First-principles data

At the AM05 level, Sb3 Se1 Te2 Y6 in C2/m (remark: doubtful: it includes the strain energy of another functional's geometry) shows an energy of mixing ΔE_mix (reference states: Y2SbTe and Y2SbSe, both in space group P4/mmm) of -3.966 meV/atom.